Simulation summary

| formula | symmetry | functional | remark | mean distance from Co to its 12 nearest neighbours [Å] |
|---|---|---|---|---|
| Pt5PdCo4Ni2 | Imm2 | r2SCAN meta-GGA | doubtful: the run may have ended in a false, metastable or unconverged electronic or spin state | 2.660 |